At the r2SCAN meta-GGA level, the (110) surface of Sc2VIr5B2 (P4/mbm) (ending in half a plane of V over ScIr2) shows an azimuthally averaged tensile surface stress of 4.8 N/m.

According to HSE06 hybrid DFT, Mg2AgGaSeO3 (Cm) has a theoretical direct gap E_g,dir of 2.330 eV and a m_h* (harmonic average over directions) of 1.717 m_e.

At the r2SCAN meta-GGA level, the (310) surface of Mg2VRh5B2 (P4/mbm) (ending in Mg over Mg and B and, on the other side, ending in V2Rh2B2 over Mg) shows an averaged surface energy E_surf of 2.16 J/m^2 and a half the trace of the mean surface stress tensor (tensile positive) of 0.9 N/m.

According to r2SCAN+U, Na2LiCeCl6 (P2_1/c) has an energy above hull (E_hull) of 48 meV/atom and a ρ of 2.73 g/cm³.

According to r2SCAN meta-GGA, a film of Ir3Pt on a-Al2O3 (remark: a learned potential made the glass) has a vacuum work function of the separated metal slab of 5.266 eV and an unrelaxed work of adhesion of 1.274 J/m^2.

At the PET-OMat-S (machine-learned potential) level, ordered Ti2Mo0.5W0.5Al3 (C2/m) ([010] axis strained uniaxially by +0.8%) shows a min. optical phonon freq. at Γ (imag. as negative) of 112.3 cm^-1.

According to r2SCAN meta-GGA, CrPd3Pt4 (I4/mmm) has a mean atomic volume of 15 Å3/atom.

According to r2SCAN+U shifted to the HSE06 gap, CeMn(PO4)2 (P-3m1) has a refractive index for 589 nm light polarised normal to the c axis of 2.07 and a refractive index along the c axis at 589 nm of 1.67.

According to r2SCAN+U, NiSb2O6 (P42/mnm) (at 300 K) has a single-grain lattice thermal conductivity κ_l (a axis, 100 nm grain) of 15 W/(m·K), a single-grain lattice thermal conductivity κ_l (b axis, 100 nm grain) of 15 W/(m·K) and a single-grain lattice thermal conductivity κ_l (c axis, 100 nm grain) of 16 W/(m·K).

According to r2SCAN meta-GGA, LaMgSn (P6_3/mmc) has a mean atomic volume of 29 Å3/atom.

At the r2SCAN meta-GGA level, ordered Sr1.5Ca0.5Ga (Immm) shows a net spin moment of 0.0 Bohr magnetons per atom.

At the r2SCAN meta-GGA level, CaCu2Ga2 (P4/nmm) shows an ε_2^inter(0.5 eV) of 86, an ε_2^inter(0.75 eV) of 42, an ε_2^inter(1 eV) of 31, an ε_2^inter(1.25 eV) of 22, an ε_2^inter(1.5 eV) of 21 and an ε_2^inter(2 eV) of 14.

According to r2SCAN+rVV10, Tl2ReI4Cl2 (C2/m) has an energy above hull (E_hull) of 28 meV/atom, an E_coh per atom of 2.96 eV/atom, a ρ of 6.47 g/cm³ and an E_form (SOC) of -0.556 eV/atom.

At the r2SCAN with HSE06 band edges level, Mn_Ge in Ge(SeO3)2 (Pa-3) (Δμ at the growth limit of lowest defect ΔH_f) (remark: further charges may be stable) shows a ΔE_f(q = -1) with the Fermi energy at the VBM of 3.51 eV and a ΔE_f(q = -2) with the Fermi energy at the VBM of 8.03 eV.

According to LC-ωPBE, SrMgSnSe4 (Fdd2) (on the r2SCAN+rVV10 structure) has a theoretical min. direct gap of 7.48 eV.

At the r2SCAN+rVV10 level, C15H21Br3 (R3) shows an E_f of -0.1 eV/atom.